Simulation summary

- CsYMnI6 (P312): r2SCAN+U+rVV10 energy above the convex hull 51 meV/atom, density ρ 4.02 g cm⁻³, SOC-corrected formation energy -1.352 eV atom⁻¹
- Br<sub>2</sub>F<sub>10</sub>Ge (#14), hole-type charge carriers: HSE06 + spin-orbit coupling (remark: The holes are so heavy that they may hop rather than move in bands, which the calculation assumes) peak relaxation-time-normalized power factor at room temperature 4.6 ×10¹⁰ W/(m K² s), peak relaxation-time-normalized power factor at 600 K 4.1 ×10¹⁰ W/(m K² s), peak relaxation-time-normalized power factor at 900 K 3.2 ×10¹⁰ W/(m K² s)
- BaF<sub>48</sub>Mn<sub>23</sub> (#1): r2SCAN+U largest local moment 4.28 μ_B, magnetization 0.06 T, magnetic energy difference ΔE = E<sub>other</sub> − E<sub>FM</sub> (lowest-energy other order) -17 meV per magnetic atom
- K3BiAs6Se12 (P-3): r2SCAN+rVV10 stiffness coefficient c<sub>11</sub> 47.5 GPa, stiffness coefficient c<sub>12</sub> 14.2 GPa, stiffness coefficient c<sub>13</sub> 9.8 GPa, stiffness coefficient c<sub>33</sub> 23.0 GPa, stiffness coefficient c<sub>44</sub> 8.9 GPa, stiffness coefficient c<sub>14</sub> 0.9 GPa
- CKLiN<sub>2</sub> (#13): r²SCAN b-axis hole mass m<sub>h</sub>,b 0.84 mₑ, hole effective mass perpendicular to the ab plane 4.7 mₑ, hole eff. mass (a direction) 22 mₑ
- Bi<sub>6</sub>O<sub>12</sub>W (#148), N-on-O substitution (N<sub>O</sub>), 18f site at (0.04, 0.17, 0.88): r2SCAN+rVV10 with HSE06 band edges zero-phonon line (ZPL) for electron capture at q = 0 2.69 eV, Franck-Condon shift d<sub>FC</sub> for capture of an electron by a center of charge 0 1.03 eV, average vibrational quantum for electron capture by a centre of charge 0 43 meV, Huang–Rhys factor (lower bound) for electron capture in the 0 charge state 23.8, classical nonradiative multiphonon (NMP) barrier for electron capture in charge state 0 0.67 eV, E<sub>em</sub> (radiative e⁻ capture, initial charge 0) 1.66 eV
- MgZnS2 (R3m), -1.5% biaxial strain in the (0001) plane: r²SCAN lattice parameter along the a axis 3.842 Å, length of lattice vector c 19.36 Å, density ρ 3.096 g cm⁻³, mean nearest-neighbour distance 2.350 Å, minimum first-shell distance around Mg 2.393 Å, distance from magnesium to the furthest atom in its first coordination sphere 2.446 Å
- BaH<sub>2</sub> (#62): PBE enthalpy of formation -0.51 eV atom⁻¹; vs observed: formation enthalpy = -0.594 eV/atom (α, PbCl2 type, 298 K)
- C<sub>12</sub>H<sub>14</sub>CoN<sub>4</sub>O<sub>6</sub>S<sub>2</sub> (#14): r2SCAN+rVV10 unsigned quadrupole coupling constant (QCC) of S 36.3 MHz, position of the highest-frequency peak in the sulfur NQR spectrum 18.2 MHz
- Si<sub>0.53125</sub>Ge<sub>0.46875</sub>–Si<sub>0.75</sub>Ge<sub>0.25</sub> heterointerface (substrate: Si<sub>0.75</sub>Ge<sub>0.25</sub>(110)): HSE06 + spin-orbit coupling conduction band lineup (Si<sub>0.75</sub>Ge<sub>0.25</sub> measured from Si<sub>0.53125</sub>Ge<sub>0.46875</sub>) -0.078 eV, valence band lineup (Si<sub>0.53125</sub>Ge<sub>0.46875</sub> measured from Si<sub>0.75</sub>Ge<sub>0.25</sub>) 0.231 eV, computed energy gap of Si<sub>0.53125</sub>Ge<sub>0.46875</sub> 0.882 eV, computed energy gap of Si<sub>0.75</sub>Ge<sub>0.25</sub> 1.035 eV
- Ba2GaSnP (P21/m): r2SCAN+rVV10 stiffness coefficient c<sub>46</sub> -2.9 GPa
- Fe2BC3 (Fmm2), on the lattice of Ru2BC3: LDA density of electronic states g(E) within roughly 0.4 eV on either side of the Fermi level 0.796 states/eV per atom, spin polarization ratio near the Fermi energy -57.21 %, maximum local spin moment 2.239 μ_B
- Ta<sub>2</sub>O<sub>5</sub>–MgO–Al<sub>2</sub>O<sub>3</sub> glass (62.2 mol% Ta<sub>2</sub>O<sub>5</sub>, 31.9 mol% MgO, 5.9 mol% Al<sub>2</sub>O<sub>3</sub>): r2SCAN+rVV10 (remark: a learned potential made the glass; this method failed its lab check; its conductivities tend to be low) 100 K thermal conductivity by the Allen-Feldman (AF) method 0.366 W/(m·K), 150 K thermal conductivity by the Allen-Feldman (AF) method 0.501 W/(m·K), 200 K thermal conductivity by the Allen-Feldman (AF) method 0.601 W/(m·K), 250 K thermal conductivity by the Allen-Feldman (AF) method 0.674 W/(m·K), 400 K thermal conductivity by the Allen-Feldman (AF) method 0.798 W/(m·K), 500 K thermal conductivity by the Allen-Feldman (AF) method 0.839 W/(m·K)
- AsBi<sub>4</sub>La<sub>5</sub> (#139): r2SCAN+rVV10 interband ε<sub>2</sub> at 3 eV 11, interband ε<sub>2</sub> at 5 eV 10
- Au<sub>6</sub>InSc (#12): r²SCAN B<sub>0</sub> 129 GPa
- AlN, Cr-on-Al substitution (Cr<sub>Al</sub>): HSE06 zero-phonon line (ZPL) for electron capture at q = +1 3.10 eV, Franck-Condon shift d<sub>FC</sub> for capture of an electron by a center of charge +1 0.91 eV, average vibrational quantum for electron capture by a centre of charge +1 94 meV, Huang–Rhys factor (lower bound) for electron capture in the +1 charge state 9.7, classical nonradiative multiphonon (NMP) barrier for electron capture in charge state +1 1.30 eV, E<sub>em</sub> (radiative e⁻ capture, initial charge +1) 2.18 eV
- clinoenstatite (MgO<sub>3</sub>Si): r²SCAN mean α<sub>L</sub> (1000 K) 10.9 10⁻⁶/K, mean α<sub>L</sub> (1300 K) 11.1 10⁻⁶/K
- MnNiO<sub>6</sub>Sn<sub>2</sub> (#148): r2SCAN+U modulus of elasticity in shear 69 GPa, Young's modulus of elasticity 182 GPa
- HgPb<sub>4</sub>Se<sub>5</sub> (#139): r2SCAN+rVV10 cell volume per atom 28.0 A^3/atom
- MgSnSr<sub>2</sub> (#225): r²SCAN reflectivity (450 nm) 66 %, reflectivity (550 nm) 54 %, reflectivity (633 nm) 51 %, reflectivity (650 nm) 51 %
- Re deposited on Si (110): r²SCAN interfacial energy γ 0.94 J/m2
- AgRbS<sub>2</sub>Zn (#15): PET-OMat-S (machine-learned potential) B<sub>0</sub> 39 GPa
- Ag<sub>3</sub>La<sub>2</sub>ScSn<sub>4</sub> (#115): r²SCAN mean Bader effective charge Q<sub>B</sub> of La 1.54 e, mean Bader effective charge Q<sub>B</sub> of Sc 1.47 e, mean Bader effective charge Q<sub>B</sub> of Ag -0.63 e, mean Bader effective charge Q<sub>B</sub> of Sn -0.67 e
- Li<sub>4</sub>MnO<sub>8</sub>V<sub>3</sub> (#12): HSE06 largest sphere-integrated Mn moment magnitude 3.31 μ_B, largest sphere-integrated V moment magnitude 1.52 μ_B
- monoclinic HfO<sub>2</sub>, Mo interstitial defect (Mo<sub>i</sub>), in the growth regime where the defect forms most readily: r2SCAN with HSE06 band edges (remark: further charges may be stable) defect formation energy at the valence band maximum (q = 0) 6.30 eV
- double-layer As (group no. 64): r2SCAN+rVV10 work of separation 0.416 J/m2, interfacial shear stiffness 14.0 GPa/nm, interlayer gap measured between outermost atom centers 3.182 Å
- CoTi<sub>2</sub>V (#225): r²SCAN Ti local moment 0.11 μ_B, V local moment 1.97 μ_B, Co local moment -0.94 μ_B
- Tl3NpTe4 (Cmmm): HSE06 computed band gap 0.00 eV
- RhTeI (C2/m): r2SCAN+rVV10 energy above the convex hull 8 meV/atom, cohesive energy (E<sub>coh</sub>) 3.68 eV atom⁻¹, density ρ 7.09 g cm⁻³, SOC-corrected formation energy -0.404 eV atom⁻¹
- MnSe<sub>4</sub>TiZr (#8): r²SCAN magnetization M 0.43 μB per atom
- Li<sub>2</sub>NaP<sub>2</sub>Y (#164): TASK computed band gap 1.27 eV
- Ag2CuPSe4 (I-4), electrons: HSE06 + spin-orbit coupling Seebeck coefficient at 900 K and a carrier concentration of 1e+18 cm⁻³ -411 uV/K, Seebeck coefficient at 900 K and a carrier concentration of 1e+19 cm⁻³ -228 uV/K, Seebeck coefficient at 900 K and a carrier concentration of 1e+20 cm⁻³ -123 uV/K